Computed values

1. Ga5IrY (space group #123): DFT (r2SCAN) cell volume (7 atoms) 126.8 Å³, volume per atom 18.11 Å³
2. Ti5SeS3 (space group #8): PET-OMAD-S (machine-learned potential) cell volume 293.7 Å³, number of formula units Z 2
3. Co3Ti (space group #139): SevenNet-0 (machine-learned potential) cell volume 92.51 Å³, number of formula units Z 2, volume per atom 11.56 Å³
4. ordered Ta0.5Nb0.5C (space group #123): DFT (r2SCAN) cell volume 44.72 Å³, number of atoms in the cell 4, volume per atom 11.18 Å³